| compound | symmetry | method | resistivity of a square wire of width 8 nm at 300 K [micro-ohm cm] |
|---|---|---|---|
| CrB-type ScSi | Cmcm, no. 63 | PBEsol | 13.2 |